First-principles data

PET-OMat-S (machine-learned potential) run on Cu3Ge [I4/mmm] finished: total energy with respect to the Pm-3m structure = -4.60 meV atom⁻¹
r2SCAN run on NaO [Cmce] finished: lattice parameter along the a axis = 5.969 Å, b-axis lattice constant = 6.145 Å, unit-cell parameter c = 5.552 Å
r2SCAN run on Cu4Mg8Y [I4/mmm, tetragonal] finished: density of states at the Fermi level = 0.49 per eV per atom
r2SCAN run on CuNiS2 [Pmn2_1, orthorhombic] finished: magnetic moment = 0.0 μB/atom
r2SCAN+U run on Mg30O32VZn [P4/mmm, tetragonal] finished: DOS effective mass md* of the conduction band = 0.26 mₑ, effective density of states in the conduction band at room temperature = 3.4e+18 cm⁻³, CB1–CB2 separation within the CBM spin channel = 1.62 eV, E_CBM(opposite spin) − E_CBM = 0.04 eV, hole DOS effective mass = 26 mₑ, 300 K effective density of valence-band states NV = 3.3e+21 cm⁻³
HSE06 with spin–orbit coupling run on Al11NO15 [P1, triclinic], holes finished: highest power factor normalised by the relaxation time at room temperature = 12 ×10¹⁰ W/(m K² s), highest power factor normalised by the relaxation time at 600 K = 13 ×10¹⁰ W/(m K² s), highest power factor normalised by the relaxation time at 900 K = 14 ×10¹⁰ W/(m K² s)
r2SCAN with HSE06 band edges run on Al5C3N [P6_3mc, hexagonal], Tb at the Al position, Wyckoff 2a (0, 0, 0.19), at the chemical potential limit that most favors the defect finished: defect formation energy ΔHD,q (q = 0, EF = EV) = 1.18 eV
HSE06 with spin–orbit coupling run on Ba5Bi2OSe [P4/mmm, tetragonal] finished: S (undoped, 300 K) = 186 uV/K, S (undoped, 600 K) = 114 uV/K, S (undoped, 900 K) = 87 uV/K
r2SCAN run on Ba4LaO12Ru3 [C2/m, monoclinic] finished: C46 = 2.9 GPa
r2SCAN run on amorphous Ni65Zn35 (remark: a learned potential made the glass; some cells are partly ordered; this method failed its lab check) finished: total thermal conductivity at 100 K = 3.06 W/(m·K), total thermal conductivity at 150 K = 4.45 W/(m·K), total thermal conductivity at 200 K = 5.82 W/(m·K), total thermal conductivity at 250 K = 7.20 W/(m·K), total thermal conductivity at 400 K = 11.6 W/(m·K), total thermal conductivity at 500 K = 14.7 W/(m·K)
r2SCAN+U run on V(CO3)2 [P21/c] finished: Pugh's ratio B/G = 1.03, speed of longitudinal sound waves = 5.03 km/s, transverse sound velocity = 3.27 km/s, average sound velocity = 3.59 km/s, TD = 481 K, theoretical minimum κL = 1.3 W/(m·K)
r2SCAN run on Au6RhTi2 [C2/m, monoclinic] finished: Ti 3d PDOS at EF (states/eV/Ti atom) = 1.21, Rh 4d PDOS at EF (states/eV/Rh atom) = 0.34, Au 5d PDOS at EF (states/eV/Au atom) = 0.090
HSE06 run on BaPdTeO6 [P312] finished: calculated E_gap = 3.3 eV
r2SCAN+rVV10 run on a-Si0.92B0.08O1.96 (remark: a learned potential made the glass; the cells have voids) finished: average BEC of B = 2.20 e, average BEC of O = -1.60 e, average BEC of Si = 3.22 e
HSE06 run on m-hafnium oxide, O interstitial paired with S at the O position (remark: S_O–O_i(+2) has rearranged away from the named sites) finished: spin magnetic moment in the +2 charge state = 0 Bohr magnetons
r2SCAN+rVV10 run on Ba3YScS6 [R-3c], at 300 K finished: frequency at which the normalised accumulated lattice thermal conductivity for 100 nm crystallites reaches 50% = 54 cm-1, frequency at which the normalised accumulated lattice thermal conductivity for 100 nm crystallites reaches 90% = 206 cm-1
r2SCAN run on Hf4CN3 [Pm-3m] finished: avg. Bader vol. (Hf) = 11.1 Å^3, avg. Bader vol. (C) = 13.6 Å^3, avg. Bader vol. (N) = 12.2 Å^3
r2SCAN run on aluminum diboride [P6/mmm, hexagonal] finished: absolute ratio of negative- to positive-Grüneisen mode contributions to thermal expansion at room temperature, calculated with r²SCAN = 0.00 %, r2SCAN full-QHA average linear CTE at room temperature = 10.8 ppm/°C
r2SCAN+rVV10 run on Rb2FeCrSe4 [Fddd] finished: electron effective mass along [010] = 1.6 mₑ, a-axis electron effective mass = 1.6 mₑ
HSE06 run on Ag2InGaO4 [P-3m1] finished: calculated E_gap = 1.8 eV
r2SCAN+rVV10 run on ordered Hg0.875Cd0.125Ga2O4 [P-43m, cubic] finished: cell volume per atom = 12 Å³ per atom
LDA run on BiCoS3 [C2/m, monoclinic] (remark: doubtful: it includes the strain energy of another functional's geometry) finished: ΔHf = -0.4 eV atom⁻¹
r2SCAN run on Y2CoNi2 [Immm] finished: plasma frequency ωp = 2.68 eV, Fermi-surface rms average of vF = 2.76 ×10⁵ m/s, product of resistivity and mean free path = 20.7 ×10⁻¹⁶ Ω m², minimum unscreened plasma frequency = 2.30 eV, ωp,max = 3.07 eV, resistivity–mean free path product along the best axis = 17.6 ×10⁻¹⁶ Ω m²
r2SCAN+rVV10 with HSE06 band edges run on tetradymite (Bi2Te2S) [R-3m], S on Bi's site (remark: further charges may be stable) finished: 0–0 transition energy for hole capture starting from charge state -1 = 0.41 eV, lattice relaxation energy for hole capture by the -1 charge state = 0.23 eV, average phonon energy for hole capture in charge state -1 = 15 meV, lower-bound estimate of the Huang–Rhys parameter S for hole trapping in charge state -1 = 15.4, classical activation energy for non-radiative capture of a hole by the defect with charge -1 = 0.04 eV
HSE06 run on BrCuErO6Te2 [P2_1/c, monoclinic] (remark: 4f levels left out) finished: calculated smallest valence-to-conduction band separation at the same k-point = 3.48 eV
r2SCAN run on INa2NiO6 [C2/m, monoclinic] finished: site-projected magnetic moment of Ni = 1.86 Bohr magnetons
r2SCAN+rVV10 shifted to the HSE06 gap run on Ba3GaSb3 [Cmce, orthorhombic] finished: real part of the refractive index for E ∥ a at 589 nm = 3.45, index of refraction along b at a wavelength of 589 nm = 3.55, index of refraction for c-polarized light (589 nm) = 3.51
r2SCAN run on La8Ni2Rh [C2/m] finished: number of electrons in occupied 5d states per La atom = 2.2, DOS-weighted average of E − EF over occupied La 5d states = -1.36 eV, number of electrons in occupied 4f states per La atom = 0.1, DOS-weighted average of E − EF over occupied La 4f states = -1.40 eV, number of electrons in occupied 4d states per Rh atom = 8.3, DOS-weighted average of E − EF over occupied Rh 4d states = -2.94 eV
r2SCAN run on forsterite (magnesium orthosilicate) finished: average linear thermal expansion coefficient at room temperature = 9.3 ppm/°C, mean coefficient of linear thermal expansion from 300 to 1000 K = 11.3 ppm/°C, fully quasi-harmonic thermal expansion coefficient at room temperature = 9.6 ppm/°C, average Gruneisen parameter at room temperature = 1.30, (∂P/∂T)_V at room temperature = 3.5 MPa/K, zero-point lattice expansion ΔV/V = 1.03 % of volume [experiment: linear thermal expansion coefficient = 10.6 10⁻⁶/K (forsterite, ceramic, 293 to 1273 K), Grüneisen parameter = 1.2 (forsterite, 300 K, approximate, principal values along a, b and c)]
r2SCAN run on BaCu3Au2 [P6/mmm] finished: magnetic moment = 0.0 μB/atom
r2SCAN run on LaLuO3 [Pnma] finished: average linear coefficient of thermal expansion (CTE) at 1000 K = 8.7 ppm/°C, average linear coefficient of thermal expansion (CTE) at 1300 K = 8.8 ppm/°C
r2SCAN+rVV10 with HSE06 band edges run on As6Ca5Sn2 [Pbam, orthorhombic], Sn interstitial, in the growth limit that most favours this defect finished: defect formation energy ΔHD,q (q = +4, EF = EV) = 2.95 eV, defect formation energy ΔHD,q (q = +3, EF = EV) = 2.67 eV, defect formation energy ΔHD,q (q = +2, EF = EV) = 2.17 eV, defect formation energy ΔHD,q (q = +1, EF = EV) = 2.57 eV, defect formation energy ΔHD,q (q = 0, EF = EV) = 2.69 eV, defect formation energy ΔHD,q (q = -1, EF = EV) = 2.98 eV